First-principles data

Within r2SCAN, ScAgBi2 (space group P4/mmm) is found to have an energy above hull of 188 meV/atom, a cohesive energy of 3.10 eV/atom, a states at Fermi level of 0.54 per eV per atom, an unenhanced Sommerfeld coefficient of 5.04 mJ/(mol K²), a density of 9.69 g/cm³ and a formation energy with spin-orbit coupling of -0.208 eV/atom.
La2Pd4P3 (space group I-4m2) was studied in r2SCAN, where its energy above hull equals 0.0 meV/atom, its cohesive energy equals 5.01 eV/atom, its states at Fermi level equals 0.23 per eV per atom, its unenhanced Sommerfeld coefficient equals 4.86 mJ/(mol K²) and its density equals 7.77 g/cm³.
Within r2SCAN, SrIn (space group Fdd2) is found to have an energy above hull of 0.0 meV/atom, a cohesive energy of 2.66 eV/atom, a states at Fermi level of 0.16 per eV per atom, an unenhanced Sommerfeld coefficient of 0.78 mJ/(mol K²) and a density of 4.89 g/cm³.
HfMoNi6 (space group P-6m2) was studied in r2SCAN, where its energy above hull equals 41 meV/atom, its cohesive energy equals 5.23 eV/atom, its states at Fermi level equals 0.62 per eV per atom, its unenhanced Sommerfeld coefficient equals 11.76 mJ/(mol K²), its density equals 10.8 g/cm³ and its formation energy with spin-orbit coupling equals -0.240 eV/atom.